- Cu2MgSnTe4 [I-4], (110) surface, ending in half a plane of Te over CuMg and, on the other side, ending in half a plane of Te over Te and CuSn: r²SCAN+rVV10 surface energy γ̄ (mean of top and bottom surfaces) 0.61 J/m², azimuthally averaged mean surface stress (tensile > 0) 0.7 N/m
- Ge3Sn4 [R3c]: GGA-PBEsol electronic density of states near the Fermi level (within about 0.4 eV) 0.441 states/eV per atom, energy relative to the P-3m1 phase 21.79 meV atom⁻¹
- BiNi2SnO6 [R3]: r²SCAN+U EFG Vzz (Bi) 13.3 ×10²¹ V/m², EFG asymmetry parameter η at the Bi site 0.00, modulus of the bismuth nuclear quadrupole coupling e²Qq/h 136 MHz, highest-frequency Bi NQR line 22.7 MHz, EFG Vzz (Sn) 4.41 ×10²¹ V/m², EFG asymmetry parameter η at the Sn site 0.00
- NbFe5 [F-43m], at 6 GPa: PET-OMat-S (machine-learned potential) volume per atom 11.8 A^3/atom
- MgZn3O4 [R3m]: r²SCAN shear modulus μ 44 GPa, Young modulus 119 GPa
- Ag2CdGeTe2Se2 [C2], electron carriers: HSE06 + spin-orbit coupling peak relaxation-time-normalized power factor at room temperature 3.0 ×10¹⁰ W/(m K² s), peak relaxation-time-normalized power factor at 600 K 9.7 ×10¹⁰ W/(m K² s), peak relaxation-time-normalized power factor at 900 K 19 ×10¹⁰ W/(m K² s)
- AuMg3Zn2 [Amm2]: HSE calculated E_gap 0.00 eV
- I4/mcm Mo5Si3(100) on C2/m Sc2Si2O7(010): r²SCAN+rVV10 (remark: this method failed a lab check: work of separation) work of separation per unit area 2.01 J/m²